Calculated properties

Q: What does HSE give for Sn on In's site next to W on In's site in InGaZnO4 (space group P2/m) (an ordered alloy)?
A: The association energy (> 0 is attractive) for Sn_In (q = +1) + W_In (q = +2) -> (Sn_In–W_In) (q = +3) is -0.69 eV and the association energy (> 0 is attractive) for Sn_In (q = +1) + W_In (q = +1) -> (Sn_In–W_In) (q = +2) is -0.37 eV.

Task: estimate the HSE result for the (S_N + C_N) complex in α-GaN.
Answer: association energy (> 0 is attractive) for C_N (q = 0) + S_N (q = +1) -> (C_N–S_N) (q = +1) 0.20 eV and association energy (> 0 is attractive) for C_N (q = -1) + S_N (q = +1) -> (C_N–S_N) (q = 0) 0.48 eV

Task: estimate the HSE result for La on Hf's site next to La on Zr's site in HfZrO4 (space group Pc) (an ordered alloy) (remark: the host may rearrange around La_Hf–La_Zr(+1); the host may rearrange around La_Hf(+1)).
Answer: association energy (> 0 is attractive) for La_Hf (q = +1) + La_Zr (q = 0) -> (La_Hf–La_Zr) (q = +1) 0.84 eV

Q: What does HSE give for S on C's site next to interstitial O in 4H-SiC (space group P63mc)?
A: The association energy (> 0 is attractive) for S_C (q = +2) + O_i (q = -2) -> (S_C–O_i) (q = 0) is 2.06 eV.

Q: What does r²SCAN give for C on Si's site next to Ti on Si's site in beta-Si3N4 (space group P63/m)?
A: The association energy (> 0 is attractive) for C_Si (q = +1) + Ti_Si (q = 0) -> (C_Si–Ti_Si) (q = +1) is 0.64 eV, the association energy (> 0 is attractive) for C_Si (q = 0) + Ti_Si (q = 0) -> (C_Si–Ti_Si) (q = 0) is 0.32 eV, the association energy (> 0 is attractive) for C_Si (q = 0) + Ti_Si (q = -1) -> (C_Si–Ti_Si) (q = -1) is 0.67 eV, the association energy (> 0 is attractive) for C_Si (q = -1) + Ti_Si (q = -1) -> (C_Si–Ti_Si) (q = -2) is 0.88 eV and the association energy (> 0 is attractive) for C_Si (q = -2) + Ti_Si (q = -1) -> (C_Si–Ti_Si) (q = -3) is -0.03 eV.

Q: What does r²SCAN give for the (Lu_Hf + Ba_Hf) complex in monoclinic HfO2 (space group #14) (remark: the host may rearrange around Ba_Hf–Lu_Hf(0); the host may rearrange around Ba_Hf(+1); a lower state of Ba_Hf(+1) may be missing)?
A: The association energy (> 0 is attractive) for Ba_Hf (q = +1) + Lu_Hf (q = -1) -> (Ba_Hf–Lu_Hf) (q = 0) is 0.43 eV.

Q: What does r²SCAN give for C on O's site next to interstitial Li in beta-Ga2O3 (space group C2/m) (remark: the host may rearrange around C_O–Li_i(+4))?
A: The association energy (> 0 is attractive) for C_O (q = +3) + Li_i (q = +1) -> (C_O–Li_i) (q = +4) is -0.87 eV.

Task: estimate the HSE result for the (Mg_Zr + Al_Zr) complex in baddeleyite (ZrO2) (remark: the host may rearrange around Al_Zr–Mg_Zr(+1); the host may rearrange around Mg_Zr(+1)).
Answer: association energy (> 0 is attractive) for Al_Zr (q = 0) + Mg_Zr (q = +1) -> (Al_Zr–Mg_Zr) (q = +1) 1.06 eV

Task: estimate the HSE result for Mg on B's site next to Mg on B's site in h-BN (space group P63/mmc) (remark: Mg_B–Mg_B can rearrange into a lower defect).
Answer: association energy (> 0 is attractive) for EF at midgap 0.99 eV, association energy (> 0 is attractive) for EF at the CBM 0.55 eV and association energy (> 0 is attractive) for neutral pair from neutral constituents 2.84 eV

Q: What does PBE0 give for the (V_O + N_O) complex in cubic Y2O3 (space group #206) (remark: N_O–v_O(+6) has rearranged away from the named sites; N_O–v_O(+6) may not be converged)?
A: The association energy (> 0 is attractive) for N_O (q = +4) + V_O (q = +2) -> (N_O–V_O) (q = +6) is -2.27 eV.

Q: What does HSE give for the (Ga_Zn + Ag_Zn) complex in B4 ZnO?
A: The association energy (> 0 is attractive) for EF at the VBM is -0.08 eV, the association energy (> 0 is attractive) for EF at midgap is 0.56 eV, the association energy (> 0 is attractive) for EF at the CBM is 0.56 eV and the association energy (> 0 is attractive) for neutral pair from neutral constituents is 1.95 eV.

Task: estimate the HSE result for the (N_O + Ge_La) complex in hexagonal La2O3 (space group #164) (remark: Ge_La–N_O(+6) may not be converged; the host may rearrange around N_O(+5); N_O(+5) may not be converged).
Answer: association energy (> 0 is attractive) for Ge_La (q = +1) + N_O (q = +5) -> (Ge_La–N_O) (q = +6) 0.85 eV

Task: estimate the HSE result for the (V_Sn + Sb_Sn) complex in rutile SnO2 (space group #136) (remark: the host may rearrange around Sb_Sn–v_Sn(0); Sb_Sn–v_Sn can rearrange into a lower defect; v_Sn(0) can rearrange into a lower defect; the host may rearrange around v_Sn(0); v_Sn can rearrange into a lower defect).
Answer: association energy (> 0 is attractive) for EF at midgap 0.61 eV and association energy (> 0 is attractive) for neutral pair from neutral constituents 2.04 eV

Q: What does r²SCAN give for the (S_O + Mg_Si) complex in α-quartz SiO2?
A: The association energy (> 0 is attractive) for Mg_Si (q = -1) + S_O (q = 0) -> (Mg_Si–S_O) (q = -1) is 1.86 eV and the association energy (> 0 is attractive) for Mg_Si (q = -2) + S_O (q = 0) -> (Mg_Si–S_O) (q = -2) is 0.70 eV.

Task: estimate the HSE result for the (B_Ge + As_Si) complex in zinc-blende SiGe (space group #216) (an ordered alloy).
Answer: association energy (> 0 is attractive) for EF at the VBM 0.27 eV, association energy (> 0 is attractive) for EF at midgap 0.27 eV, association energy (> 0 is attractive) for EF at the CBM 0.27 eV and association energy (> 0 is attractive) for neutral pair from neutral constituents 1.37 eV

Q: What does HSE give for Si on Al's site next to Zr on Al's site in α-Al2O3 (space group R-3c) (remark: some electrons of Si_Al–Zr_Al(-4) may be the host's own; some electrons of Si_Al(-3) may be the host's own)?
A: The association energy (> 0 is attractive) for EF at the CBM is 1.92 eV.

Q: What does HSE give for the (Te_Si + B_Si) complex in diamond cubic Si?
A: The association energy (> 0 is attractive) for B_Si (q = -1) + Te_Si (q = +2) -> (B_Si–Te_Si) (q = +1) is 0.92 eV and the association energy (> 0 is attractive) for B_Si (q = -1) + Te_Si (q = +1) -> (B_Si–Te_Si) (q = 0) is 0.61 eV.

Task: estimate the r²SCAN result for the (V_Al + O_N) complex in 2H-AlN (remark: v_Al can rearrange into a lower defect).
Answer: association energy (> 0 is attractive) for O_N (q = +1) + V_Al (q = 0) -> (O_N–V_Al) (q = +1) 1.14 eV, association energy (> 0 is attractive) for O_N (q = +1) + V_Al (q = -1) -> (O_N–V_Al) (q = 0) 2.12 eV, association energy (> 0 is attractive) for O_N (q = +1) + V_Al (q = -2) -> (O_N–V_Al) (q = -1) 2.58 eV and association energy (> 0 is attractive) for O_N (q = +1) + V_Al (q = -3) -> (O_N–V_Al) (q = -2) 3.01 eV

Task: estimate the HSE result for the (S_P + C_P) complex in ZB InP.
Answer: association energy (> 0 is attractive) for EF at the VBM 0.31 eV, association energy (> 0 is attractive) for EF at midgap 0.31 eV, association energy (> 0 is attractive) for EF at the CBM 0.31 eV and association energy (> 0 is attractive) for neutral pair from neutral constituents 1.66 eV

Task: estimate the PBE0 result for the (P_Ge + Hf_Ge) complex in alpha-quartz GeO2 (space group #152).
Answer: association energy (> 0 is attractive) for Hf_Ge (q = 0) + P_Ge (q = +1) -> (Hf_Ge–P_Ge) (q = +1) 0.36 eV